DFT results

1. La4Pt2Au [C2/c]: DFT-r2SCAN cell volume (28 atoms) 802.8 Å³
2. V12Al3Ge [Pmmm]: DFT-r2SCAN cell volume 221.1 Å³, number of atoms in the cell 16, volume per atom 13.82 Å³
3. WGeSi [Cmcm]: DFT (LDA) cell volume (Z = 4) 167.5 Å³, volume per atom 13.96 Å³
4. B2 UAs: DFT-PBEsol cell volume 40.99 Å³, number of atoms in the cell 2, volume per atom 20.50 Å³
5. CaLuS2 [P63/mmc]: PET-OMAD-S (machine-learned potential) cell volume 163.4 Å³, number of formula units Z 2
6. Sc3AlB [Pm-3m]: DFT-r2SCAN cell volume (5 atoms) 100.2 Å³
7. SrAu3Ga2 [P6/mmm]: PET-OMAD-S (machine-learned potential) cell volume (Z = 1) 119.9 Å³
8. MnSbS2Cl [Pnma]: MACE-MPA-0 (machine-learned potential) (remark: not the ground state) cell volume 491.6 Å³, number of atoms in the cell 20
9. r-BS: rev-vdW-DF2 cell volume (hexagonal axes, 12 atoms) 163.0 Å³
10. In3N2P [P31m]: PET-OMat-S (machine-learned potential) cell volume 230.0 Å³, number of formula units Z 2
11. WV2MoO10 [P-4]: LAK (remark: doubtful) cell volume 193.2 Å³, number of formula units Z 1
12. MgIn2SiO6 [I4/m]: DFT-PBEsol cell volume 201.4 Å³, number of formula units Z 2
13. trigonal Se: r²SCAN+D3(BJ) cell volume (3 atoms) 81.04 Å³
14. Ag2HgSnSeSTe2 [Cm]: DFT-PBEsol cell volume 465.1 Å³, number of atoms in the cell 16
15. CdS [R3m]: DFT-PBE cell volume (hexagonal axes) 1096 Å³, number of atoms in the cell 42
16. HfSSe [P3m1]: optB88-vdW cell volume 71.93 Å³, number of atoms in the cell 3
17. ordered AlP0.125As0.625Sb0.25 [R3m]: DFT-r2SCAN cell volume (hexagonal axes) 1158 Å³, number of atoms in the cell 48
18. Ba2SbZnN [P4/mmm]: SevenNet-l3i5 (machine-learned potential) cell volume (5 atoms) 154.2 Å³
19. MnIrCoSn [F-43m]: TPSS cell volume (16 atoms) 231.7 Å³
20. Sc5Y3N8 [P4mm]: PET-MAD-S 1.6 (machine-learned potential) cell volume 202.8 Å³, number of formula units Z 1
21. KNa2IrBr6 [R3]: r²SCAN+rVV10 cell volume (hexagonal axes, 30 atoms) 875.1 Å³, volume per atom 29.17 Å³
22. CaSnO3 [Amm2]: MACE-MPA-0+D3(BJ) (machine-learned potential) cell volume 134.8 Å³, number of atoms in the cell 10, volume per atom 13.48 Å³
23. MgCd2Hg2Te5 [I-4m2]: r²SCAN+SOC cell volume 698.3 Å³, number of atoms in the cell 20
24. Ti2CuAl [P21/m]: DFT-r2SCAN cell volume 121.6 Å³, number of formula units Z 2
25. ZrGeN2 [P4/mmm]: MACE-MPA-0 (machine-learned potential) cell volume (4 atoms) 49.06 Å³, volume per atom 12.27 Å³
26. 1T-HfS2 [P-3m1]: PET-OMAD-S+D3(BJ) (machine-learned potential) cell volume 60.76 Å³, number of atoms in the cell 3, volume per atom 20.25 Å³
27. CuIn32As7P24 [Cmm2]: r²SCAN+rVV10 cell volume 3325 Å³, number of atoms in the cell 128
28. ordered Sc0.25Al0.75N [P3m1]: MACE-MPA-0 (machine-learned potential) cell volume (8 atoms) 92.50 Å³
29. Ir2ZnGa [P4/mmm]: DFT-PBEsol cell volume 54.03 Å³, number of formula units Z 1
30. FePtPdNi5 [P4/mmm]: EAM (force field) cell volume 94.57 Å³, number of formula units Z 1
31. LiCoRe2O8 [C2/c]: PBE+U cell volume 557.3 Å³, number of atoms in the cell 48, volume per atom 11.61 Å³
32. WTi3O8 [C222]: SevenNet-0 (machine-learned potential) cell volume (24 atoms) 294.1 Å³, volume per atom 12.25 Å³